Crystal & Space group & System & Functional & Remark & Result \\
\hline
rubidium lithium lead bromide (RbLiPb$_{2}$Br$_{6}$) & R3, rhombohedral & - & r2SCAN+rVV10 & - & electron band mass 0.80 m_0 \\
ZrGeSiN4 & Imma & ε_biax = +0.5% in the (001) plane & MACE-MPA-0 (machine-learned potential) & - & energy relative to the unstrained structure 0.516 meV/atom; mean biaxial stress (tension positive) 1.519 GPa \\
francium sodium mercury fluoride (FrNa$_{4}$Hg$_{3}$F$_{12}$) & Im$\bar{3}$, cubic & - & HSE06 & - & theoretical spin-resolved band gap (one channel) 4.42 eV \\
Cs$_{2}$ReFBr$_{5}$ & I4mm, tetragonal & (100) surface plane, 14.9 Å film & PBEsol & not the ground state & surface electron affinity 4.67 eV \\
barium lead ytterbium oxide (Ba$_{2}$PbYbO$_{6}$) & P$\bar{1}$, triclinic & - & r2SCAN & - & effective electron mass at 17° to the b* axis 1.6 m_0; effective mass of electrons at an angle of 28° to the crystallographic c axis 1.6 m_0; electron effective mass along a direction 17° from [100] 2.7 m_0 \\
erbium arsenide (100) (Fm$\bar{3}$m)/MgAu(100) (Pm$\bar{3}$m) interface & - & - & r2SCAN+rVV10 & - & work of interfacial separation 1.48 J/m²; minimum interfacial distance 2.52 angstrom; contact potential V$_{c}$ -0.676 eV \\
NbMoTe4 & Pm & - & r2SCAN+rVV10 & metallic, and in good metals electrons carry most of the heat & ratio of bulk modulus to shear modulus 1.43; longitudinal wave velocity 3.23 km/s; transverse elastic wave velocity v$_{t}$ 1.94 km/s; average sound velocity 2.15 km/s; characteristic Debye temperature Θ 215 K; amorphous limit of the lattice thermal conductivity 0.45 W/(m·K) \\
calcium copper phosphide (CaCuP) & P6$_{3}$/mmc, hexagonal & (10$\bar{1}$2) surface plane & r2SCAN+rVV10 & - & work function Φ 3.23 eV \\